First-principles data

r²SCAN+rVV10 predicts that LaMg2RuO6 (No. 12) has a unit-cell volume of 263.2 Å³, a number of formula units Z of 2 and a volume per atom of 13.16 Å³. PET-OMat-S (machine-learned potential) predicts that PdNiGeSi (Pmm2) has a unit-cell volume of 55.56 Å³ and a number of atoms in the cell of 4. r2SCAN gives CoIr3 (No. 139) a unit-cell volume (8 atoms) of 108.5 Å³ and a volume per atom of 13.56 Å³. CHGNet 0.3.0 (machine-learned potential) gives GdErV2O8 (I-4m2) a unit-cell volume of 332.8 Å³ and a number of atoms in the cell of 24. rev-vdW-DF2 predicts that MoO2 (No. 225) has a unit-cell volume of 119.9 Å³ and a number of formula units Z of 4. PBE gives KCaPS4 (No. 11) a unit-cell volume of 364.1 Å³ and a number of formula units Z of 2. HSEsol predicts that Co4P4Te3Se (No. 7) has a unit-cell volume of 376.9 Å³, a number of formula units Z of 2 and a volume per atom of 15.70 Å³. r2SCAN predicts that Y2Rh6Si (No. 225) has a unit-cell volume (36 atoms) of 590.8 Å³ and a volume per atom of 16.41 Å³. PET-OMat-S (machine-learned potential) gives Ti3WNi2Al6 (No. 10) a unit-cell volume of 176.5 Å³ and a number of formula units Z of 1. PET-MAD-S 1.6 (machine-learned potential) gives brookite TiO2 (Pbca) a unit-cell volume (24 atoms) of 257.3 Å³ and a volume per atom of 10.72 Å³. r2SCAN predicts that FeNi2PdPt (No. 11) has a unit-cell volume of 128.6 Å³ and a number of formula units Z of 2. PET-OMat-S (machine-learned potential) gives NiZnGa (No. 74) a unit-cell volume (Z = 4) of 183.4 Å³. r²SCAN+rVV10 predicts that InS (No. 12) has a unit-cell volume of 187.8 Å³ and a number of atoms in the cell of 8. r2SCAN gives FeMnPtAu5 (No. 25) a unit-cell volume of 131.6 Å³, a number of formula units Z of 1 and a volume per atom of 16.45 Å³. PBE gives CrPt3Zn2 (No. 123) a unit-cell volume (Z = 1) of 87.06 Å³ and a volume per atom of 14.51 Å³. r2SCAN gives Rb2LiIrI5Br (No. 8) a unit-cell volume (Z = 2) of 751.4 Å³.